Calculations on Ga migration by the interstitial mechanism in Si3N4 (β-phase, charge +1) with RPA+ on HSE06's orbitals (remark: In this method r2SCAN's two structures are level within 0.03 eV, so they probably aren't its own minimum and saddle, and its own barrier may be higher; this method missed its lab check) yield a barrier height for migration in the [0 0 1] direction of 0.03 eV.

Calculations on Ba4Cu3O9Sn (Pm-3n) with HSE06 yield a theoretical min. direct gap of 2.76 eV and a theoretical band-gap energy (incl. SOC) of 2.32 eV.

Calculations on K2CaMnI6 (R-3) with r2SCAN+U+rVV10 yield an electron effective mass m* of 6.20 m0.

With r2SCAN, we obtain for Hf4AuC2N (R-3m) an EFG V_zz (C) of 0.14 ×10²¹ V/m², a carbon electric field gradient (EFG) asymmetry parameter of 0.00, an EFG V_zz (N) of -0.65 ×10²¹ V/m², a nitrogen electric field gradient (EFG) asymmetry parameter of 0.00, a N quadrupolar coupling constant C_Q (absolute value) of 0.324 MHz and a highest N NQR frequency of 0.243 MHz.